Calculated properties

compound; symmetry; functional; volume-normalized absorption cross section of a small nanosphere in water (400–700 nm) [μm²/μm³]; volume-normalized absorption cross section of a small nanosphere in water (700–1350 nm) [μm²/μm³]
monoclinic In5Ir2Sc4; P2/m; r2SCAN; 18; 4.9